Calculated properties

Compound & Space group & System & Functional & Remark & Result \\
\hline
lutetium carbodiimide & R32, no. 155 & - & r²SCAN & - & calculated logarithmic volume derivative of the minimum direct bandgap 0.45 eV; bulk modulus (K) 73.5 GPa \\
Hg$_{2}$SnGeAs$_{4}$ & I$\bar{4}$, no. 82 & - & r2SCAN+rVV10 & - & single-crystal elastic constant C11 85.7 GPa; single-crystal elastic constant C12 48.4 GPa; single-crystal elastic constant C13 50.0 GPa; single-crystal elastic constant C33 81.2 GPa; single-crystal elastic constant C44 37.8 GPa; single-crystal elastic constant C66 37.3 GPa \\
CsSb$_{2}$ & C2/m, no. 12 & - & r2SCAN+rVV10 & - & calculated E$_{g}$^dir 0.95 eV; calculated E$_{g}$^SOC 0.80 eV \\
AgScS2 & R3m & - & r²SCAN & - & electric field gradient V$_{zz}$ at Ag -3.33 ×10²¹ V/m²; Ag quadrupolar asymmetry parameter η$_{Q}$ 0.00; electric field gradient V$_{zz}$ at Sc 0.27 ×10²¹ V/m²; Sc quadrupolar asymmetry parameter η$_{Q}$ 0.00; unsigned quadrupole coupling constant (QCC) of Sc 1.44 MHz; frequency of the uppermost Sc NQR line 0.309 MHz \\
half-Heusler ScAuSn & F$\bar{4}$3m, no. 216 & - & r²SCAN & - & occupation n_5p per Sn atom 3.3; tin 5p band centre (filled states only, valence band top at zero) -2.91 eV \\
Na$_{2}$AuZn$_{3}$ & R$\bar{3}$m, no. 166 & - & r²SCAN & - & CIELAB lightness L* 91; a* value 0.00; color parameter b* 0.00; CIELAB chroma 0.00 \\
Pa4PuO10 & R-3m & - & r²SCAN & - & resistivity × MFP, worst axis 168 ×10⁻¹⁶ Ω m²; degree of transport spin polarisation 100 % \\
Cu(111) on Sr2TiO4(001) (K2NiF4 structure) & - & - & r2SCAN+rVV10 with HSE06 band edges & - & n-type SBH 0.81 eV \\
Sr$_{3}$AcMn$_{2}$O$_{8}$ & Amm2, no. 38 & at T = 600 K & r2SCAN+U & - & force from third-order IFCs as % of that from second-order IFCs at classical thermal displacements 20; 100 × τ$_{4ph}$⁻¹/τ$_{total}$⁻¹ for heat-carrying modes 10; percentage of κ$_{lat}$ carried by phonon coherences 24 \\
copper niobate & C2/m, no. 12 & - & r2SCAN shifted to the HSE06 gap & - & static refractive index n(0) 2.09; high-frequency dielectric constant 4.35; refractive index at 589 nm 2.13; static electronic birefringence 0.158; double refraction for 589 nm light 0.168; Abbe coefficient 32 \\
Ga$_{2}$AlP$_{2}$Sb & I$\bar{4}$m2, no. 119 & at 3 GPa & r²SCAN & - & frequency of the lowest Γ-point optical mode (negative values denote imaginary frequencies) 67.91 cm^-1; mean phonon thermal conductivity κ$_{ph}$ at a temperature of 300 K 24.83 W m⁻¹ K⁻¹; lattice thermal conductivity κ$_{⊥}$ (normal to c) at 300 K 28.44 W m⁻¹ K⁻¹; mean phonon thermal conductivity κ$_{ph}$ at 300 K, excluding phonon-isotope scattering 25.35 W m⁻¹ K⁻¹ \\
amorphous aluminum-hafnium-oxygen (25 at.% Al, 12.5 at.% Hf and 62.5 at.% O) & - & C interstitial, ⟨…⟩ over sites & HSE & this method failed its lab check; a learned potential made the glass & effective correlation energy U for charge state -3 -0.97 eV \\
CsRbTl$_{2}$Br$_{4}$ & P2/m, no. 10 & - & r2SCAN+rVV10 & - & calculated bandgap 3.37 eV \\
Ca$_{2}$Pt$_{3}$O$_{8}$ & R$\bar{3}$m, no. 166 & electron transport & HSE06 + SOC & - & (S²σ/τ)_max at T = 300 K 24 ×10¹⁰ W/(m K² s); (S²σ/τ)_max at T = 600 K 34 ×10¹⁰ W/(m K² s); (S²σ/τ)_max at T = 900 K 35 ×10¹⁰ W/(m K² s) \\
Rb$_{2}$MgMnCl$_{6}$ & R$\bar{3}$m, no. 166 & - & r2SCAN+U+rVV10 & - & E$_{hull}$ 5 meV per atom; theoretical density 3.00 g/cm³ \\
KSr$_{3}$(CO$_{3}$)$_{4}$ & R32, no. 155 & - & r²SCAN & - & plasma energy ħω_p 0.61 eV; rms Fermi velocity ⟨v_F²⟩^(1/2) 0.56 ×10⁵ m/s; figure of merit ρ$_{0λ}$ 76.3 ×10⁻¹⁶ Ω m²; ħω_p,min 0.47 eV; plasma frequency along the direction where it is highest 0.68 eV; figure of merit ρλ along the optimal transport axis 65.6 ×10⁻¹⁶ Ω m² \\